DFT results

According to r2SCAN+rVV10, YCoAl2 [Cmcm, #63] has a total magnetic moment per formula unit of 0.00 μB.
At the DFT-r2SCAN level, Li3PtH3 [P4/mmm] shows a net magnetic moment of 0.00 μB/formula unit.
According to DFT-HSE06, CdSiSb2 [I-42d, #122] has a magnetic moment of 0.00 μB per formula unit.
At the DFT-PBEsol level, cesium lithium tungstate [P31c, #159] shows a total spin moment per formula unit of 0.00 μB.
At the r2SCAN+rVV10 level, Ca2MgSnTe4 [R-3m, #166] shows a net magnetic moment of 0.00 μB per formula unit.
At the PBE+U level, Mn2Co3NiO6 [C2/m, #12] (remark: another spin order may be lower) shows a magnetic moment of 3.0 μB/formula unit.
At the DFT-PBE level, MgIn3AsTe4 [Cm] shows a total spin moment of 0.00 μB/formula unit.
According to vdW-DF3-opt2, KTa2RuTe3 [P21/m, #11] has a total spin moment of 0.00 μB per formula unit.
According to DFT-r2SCAN, CrNi12Sn3 [P4/mmm] (remark: another spin order may be lower) has a magnetic moment of 1.68 μB per formula unit.
At the AM05 level, Ti7FeN2 [Fm-3m] (remark: not the ground state) shows a magnetic moment of 1.75 μB/formula unit.
At the WC level, Fe2Cu2InAl [P-6m2, #187] (remark: another spin order may be lower) shows a total magnetic moment of 4.46 μB per formula unit.
At the DFT-PBEsol level, NdVO3 [Pm-3m] (remark: doubtful; another spin order may be lower) shows a total magnetic moment per formula unit of 3.56 μB.
According to DFT-r2SCAN, Ru2Rh2Al3Sn2 [Cmmm, #65] has a total spin moment per formula unit of 0.00 μB.
At the DFT (LDA) level, Sc2IrCo [Fm-3m, #225] shows a net moment per formula unit of 0.13 μB.
At the r2SCAN+U+rVV10 level, EuNi(OH)2Cl2 [P3m1] shows a total magnetic moment per formula unit of 5.00 μB.
According to DFT-r2SCAN, In2MoO4(TeO3)2 [P21/c, #14] has a total magnetic moment of 0.00 μB/formula unit.